{"formula": "amorphous ZrO2–crystalline Cr interface", "xc": "r2SCAN meta-GGA", "remark": "a learned potential made the glass; this method failed its lab check", "EWF [eV]": 3.868}
{"formula": "amorphous HfSiO4–crystalline NbAlC2 interface", "xc": "r2SCAN meta-GGA", "remark": "a learned potential made the glass; this method failed its lab check", "EWF [eV]": 3.830}
{"formula": "amorphous ZrO2–TlW interface", "xc": "r2SCAN meta-GGA", "remark": "a learned potential made the glass; this method failed a lab check: effective work function on HfO₂", "EWF [eV]": 4.08}
{"formula": "amorphous Al2O3–Au3Ba interface", "xc": "r2SCAN meta-GGA", "remark": "a learned potential made the glass; this method failed a lab check: effective work function on HfO₂", "EWF [eV]": 3.455}
{"formula": "amorphous HfO2–HfTa interface", "xc": "r2SCAN meta-GGA", "remark": "a learned potential made the glass; this method failed a lab check: effective work function on HfO₂", "EWF [eV]": 3.596}
{"formula": "Ir3Ta on amorphous Al2O3", "xc": "r2SCAN meta-GGA", "remark": "a learned potential made the glass; this method failed a lab check: effective work function on HfO₂", "EWF [eV]": 4.76}
{"formula": "amorphous ZrO2–crystalline Hf3ZrC4 interface, with 2 O/nm² at the interface", "xc": "r2SCAN meta-GGA", "remark": "a learned potential made the glass; this method failed its lab check", "EWF [eV]": 3.653}
{"formula": "amorphous HfO2–crystalline Ni3Al interface, with 7 O/nm² at the interface", "xc": "r2SCAN meta-GGA", "remark": "a learned potential made the glass; this method failed its lab check", "EWF [eV]": 5.137}